Computed values

Pd8Fe2Sc (C2/m) was studied in r2SCAN, where its E_above_hull equals 39 meV atom⁻¹, its cohesion energy equals 4.57 eV per atom, its N(E_F) equals 0.50 per eV per atom, its bare electronic specific heat coefficient γ equals 12.9 mJ/(mol K²) and its mass per unit volume equals 10.22 g/cc. Within PBEsol+DMFT, Cu3AgCo3 (I4mm) is found to have a γ_el of 60.312 mJ/(mol K²). Within r2SCAN+rVV10, indium bismuthide (InBi) (Cmce) is found to have an E_above_hull of 83 meV atom⁻¹, a cohesion energy of 2.55 eV per atom, a N(E_F) of 0.54 per eV per atom, a bare electronic specific heat coefficient γ of 2.56 mJ/(mol K²), a mass per unit volume of 9.29 g/cc and a formation energy with SOC of 0.038 eV per atom. Within r2SCAN, Al3Zr10Sb3 (P-62m) is found to have an E_above_hull of 29 meV atom⁻¹, a cohesion energy of 5.36 eV per atom, a N(E_F) of 0.46 per eV per atom, a bare electronic specific heat coefficient γ of 17.1 mJ/(mol K²), a mass per unit volume of 6.50 g/cc and a formation energy with SOC of -0.650 eV per atom. Ca2CoIr3Ga4 (P-4m2) was studied in r2SCAN, where its E_above_hull equals 65 meV atom⁻¹, its cohesion energy equals 4.71 eV per atom, its N(E_F) equals 0.47 per eV per atom, its bare electronic specific heat coefficient γ equals 11.2 mJ/(mol K²), its mass per unit volume equals 9.20 g/cc and its formation energy with SOC equals -0.526 eV per atom. Within r2SCAN, Y3CO2 (Immm) is found to have an E_above_hull of 0.0 meV atom⁻¹, a cohesion energy of 6.67 eV per atom, a N(E_F) of 0.20 per eV per atom, a bare electronic specific heat coefficient γ of 2.82 mJ/(mol K²) and a mass per unit volume of 5.84 g/cc. YScCu2Si2 (P-3m1) was studied in r2SCAN, where its E_above_hull equals 14 meV atom⁻¹, its cohesion energy equals 4.91 eV per atom, its N(E_F) equals 0.34 per eV per atom, its bare electronic specific heat coefficient γ equals 4.86 mJ/(mol K²) and its mass per unit volume equals 5.12 g/cc. BaCa14La (P4/mmm) was studied in r2SCAN, where its E_above_hull equals 26 meV atom⁻¹, its cohesion energy equals 2.17 eV per atom, its N(E_F) equals 0.98 per eV per atom, its bare electronic specific heat coefficient γ equals 36.8 mJ/(mol K²) and its mass per unit volume equals 1.96 g/cc.